DFT results

compound	method	remark	result
GeSbSe glass (atomic ratio Ge:Sb:Se = 9:30:61)	r2SCAN+rVV10	a learned potential made the glass	harmonic heat capacity at 500 K 0.269 J/(g K); harmonic heat capacity at 600 K 0.271 J/(g K)
Ga–In–Zn–O glass (14.6 at.% Ga, 14.1 at.% In, 14.1 at.% Zn and 57.2 at.% O)	r2SCAN+rVV10	a learned potential made the glass	harmonic heat capacity at 100 K 0.197 J/(g K); harmonic heat capacity at 150 K 0.284 J/(g K); harmonic heat capacity at 200 K 0.350 J/(g K); harmonic heat capacity at 250 K 0.399 J/(g K); harmonic heat capacity at 300 K 0.434 J/(g K); harmonic heat capacity at 400 K 0.479 J/(g K)
Si–Y–Ca–O glass (20.1 at.% Si, 13.2 at.% Y, 3.3 at.% Ca and 63.4 at.% O)	r2SCAN+rVV10	a learned potential made the glass	harmonic heat capacity at 100 K 0.232 J/(g K); harmonic heat capacity at 150 K 0.353 J/(g K); harmonic heat capacity at 200 K 0.448 J/(g K); harmonic heat capacity at 250 K 0.523 J/(g K); harmonic heat capacity at 300 K 0.583 J/(g K); harmonic heat capacity at 400 K 0.668 J/(g K)
glassy NiCoFeB (atomic ratio Ni:Co:Fe:B = 48:29:11:12)	r2SCAN	a learned potential made the glass	harmonic heat capacity at 100 K 0.233 J/(g K); harmonic heat capacity at 150 K 0.322 J/(g K); harmonic heat capacity at 200 K 0.372 J/(g K); harmonic heat capacity at 250 K 0.402 J/(g K); harmonic heat capacity at 300 K 0.421 J/(g K); harmonic heat capacity at 400 K 0.442 J/(g K)
amorphous Ge20Sb14Se66	r2SCAN+rVV10	a learned potential made the glass	harmonic heat capacity at 100 K 0.208 J/(g K); harmonic heat capacity at 150 K 0.247 J/(g K); harmonic heat capacity at 200 K 0.266 J/(g K); harmonic heat capacity at 250 K 0.277 J/(g K); harmonic heat capacity at 300 K 0.283 J/(g K); harmonic heat capacity at 400 K 0.289 J/(g K)
BC:H glass (10 at.% B, 75 at.% C and 15 at.% H, density 2.943 g/cm³)	r2SCAN+rVV10	a learned potential made the glass; the glass is under strong stress	harmonic heat capacity at 100 K 0.0657 J/(g K); harmonic heat capacity at 150 K 0.184 J/(g K); harmonic heat capacity at 200 K 0.344 J/(g K); harmonic heat capacity at 250 K 0.525 J/(g K); harmonic heat capacity at 300 K 0.712 J/(g K); harmonic heat capacity at 400 K 1.06 J/(g K)
SiC₀.₀₈₅N₀.₆₁ glass (density 2.618 g/cm³)	r2SCAN+rVV10	a learned potential made the glass	harmonic heat capacity at 500 K 0.929 J/(g K); harmonic heat capacity at 600 K 0.980 J/(g K)
SiC₀.₅₄₅N₀.₇₂₇ glass (density 2.489 g/cm³)	r2SCAN+rVV10	a learned potential made the glass	harmonic heat capacity at 100 K 0.182 J/(g K); harmonic heat capacity at 150 K 0.351 J/(g K); harmonic heat capacity at 200 K 0.508 J/(g K); harmonic heat capacity at 250 K 0.641 J/(g K); harmonic heat capacity at 300 K 0.749 J/(g K); harmonic heat capacity at 400 K 0.906 J/(g K)
SiB:H glass (28 at.% Si, 55 at.% B and 17 at.% H, density 1.849 g/cm³)	r2SCAN+rVV10	a learned potential made the glass	harmonic heat capacity at 100 K 0.257 J/(g K); harmonic heat capacity at 150 K 0.457 J/(g K); harmonic heat capacity at 200 K 0.650 J/(g K); harmonic heat capacity at 250 K 0.824 J/(g K); harmonic heat capacity at 300 K 0.972 J/(g K); harmonic heat capacity at 400 K 1.19 J/(g K)
In–Si–Zn–O glass (27.3 at.% In, 8.2 at.% Si, 3.5 at.% Zn and 60.9 at.% O)	r2SCAN+rVV10	a learned potential made the glass	harmonic heat capacity at 100 K 0.180 J/(g K); harmonic heat capacity at 150 K 0.261 J/(g K); harmonic heat capacity at 200 K 0.324 J/(g K); harmonic heat capacity at 250 K 0.371 J/(g K); harmonic heat capacity at 300 K 0.406 J/(g K); harmonic heat capacity at 400 K 0.453 J/(g K)
amorphous As31Se52Te17	r2SCAN+rVV10	a learned potential made the glass	harmonic heat capacity at 500 K 0.285 J/(g K); harmonic heat capacity at 600 K 0.287 J/(g K)
amorphous B75H25 at 1.286 g/cm³	r2SCAN+rVV10	a learned potential made the glass	harmonic heat capacity at 500 K 2.00 J/(g K); harmonic heat capacity at 600 K 2.20 J/(g K)